Formula, Space group, Theory, Result
SrNiIrO6, #149, r²SCAN+U, "in-plane (ab) hole effective mass 30 mₑ; c-axis hole mass mh,c 23 mₑ"
Na7Al3O8, P-1, r2SCAN, hole effective mass at 6° from the a* axis 11 mₑ
YSF, P63/mmc, r2SCAN, "in-plane (ab) hole effective mass 0.73 mₑ; c-axis hole mass mh,c 2.5 mₑ"
Bi2ZnTiO6, #8, r²SCAN+rVV10, b-axis hole effective mass 0.77 mₑ; a-axis hole effective mass 0.83 mₑ